Compound, Symmetry, Functional, Result
tetragonal Mn3Co4Ge, No. 139, r²SCAN, cell volume V 183.7 Å³; number of formula units Z 2
antifluorite K2Se, -, PET-OMAD-S (machine-learned potential), cell volume V (Z = 4) 441.1 Å³; volume per atom 36.76 Å³
tetragonal AuAlSe2, No. 122, r2SCAN+D3(BJ), volume of the unit cell (16 atoms) 380.6 Å³; volume per atom 23.79 Å³
beta-UO3, No. 4, GGA-PBE, unit cell volume 637.6 Å³; number of formula units Z 10; volume per atom 15.94 Å³